At the r2SCAN+U level, Ac₂CuO₄ in I4/mmm shows a net magnetic moment μ of 0.00 μ_B/atom.
According to r2SCAN with HSE06's shift, amorphous Ge32Sb27Te24Se17 (remark: a learned potential made the glass) has a n(1550 nm) of 4.734.